r²SCAN+rVV10 gives PtAu2In2Bi2 intermetallic (C2/m, No. 12) a nearest-neighbour bond length d(Au–In) of 2.75 Å, a nearest-neighbour bond length d(Pt–In) of 2.75 Å and a nearest-neighbour bond length d(Pt–Bi) of 2.78 Å.